First-principles data

BaAuAl2 (R3m) was studied in r²SCAN, where its unscreened Drude plasma energy equals 4.04 eV, its minimum unscreened plasma energy over polarizations equals 3.12 eV, its lowest plasmon energy ħω_pl equals 9.42 eV, its negative of the ratio of the real to the imaginary part of the permittivity at 633 nm equals 0.05, its solar absorptance of an opaque sample equals 47 % and its daylight transmission at 10 nm thickness equals 39 %.
Within r²SCAN, La3Ir2Zn4 (C2/m) is found to have an unscreened Drude plasma energy of 3.69 eV, a minimum unscreened plasma energy over polarizations of 3.14 eV, a lowest plasmon energy ħω_pl of 12.78 eV, a negative of the ratio of the real to the imaginary part of the permittivity at 633 nm of 0.26, a solar absorptance of an opaque sample of 39 % and a daylight transmission at 10 nm thickness of 30 %.
tetragonal MgTa2Co2 (P4/mbm, #127) was studied in r²SCAN, where its unscreened Drude plasma energy equals 2.42 eV, its minimum unscreened plasma energy over polarizations equals 2.19 eV, its lowest plasmon energy ħω_pl equals 17.26 eV, its solar absorptance of an opaque sample equals 45 %, its daylight transmission at 10 nm thickness equals 19 % and its width of the hyperbolic region equals 0.00 eV.
Bi3Te4 (R-3m) was studied in r2SCAN+rVV10, where its unscreened Drude plasma energy equals 3.68 eV, its minimum unscreened plasma energy over polarizations equals 2.57 eV, its lowest plasmon energy ħω_pl equals 6.12 eV, its solar absorptance of an opaque sample equals 35 %, its daylight transmission at 10 nm thickness equals 7 % and its width of the hyperbolic region equals 0.00 eV.